First-principles data

Crystal & Space group & Method & Remark & Result \\
\hline
La$_{8}$Pd$_{9}$Se$_{12}$ & I$\bar{4}$2d, no. 122 & r²SCAN & - & calculated density 7.46 g/cm3; signed distance to the hull of all other phases (positive above) 132 meV/atom; E$_{coh}$ per atom 4.89 eV/atom \\
amorphous AsTeSe (atomic ratio As:Te:Se = 50:16:34) & - & r2SCAN+rVV10 & a learned potential made the glass & mass density (ρ) 4.76 g/cm3 \\
amorphous GeSbTeSe (atomic ratio Ge:Sb:Te:Se = 44:25:18:13) & - & r2SCAN+rVV10 & a learned potential made the glass & mass density (ρ) 5.459 g/cm3; modulus of elasticity 34.652 GPa; mean coordination number (MCN) 3.190; average bond length d$_{avg}$ 2.643 Å; formation energy per atom (E$_{form}$) 0.058 eV/atom \\
B5AsN4 & P21 & r2SCAN+rVV10 & - & calculated density 3.17 g/cm3; signed distance to the hull of all other phases (positive above) 64 meV/atom; E$_{coh}$ per atom 6.46 eV/atom \\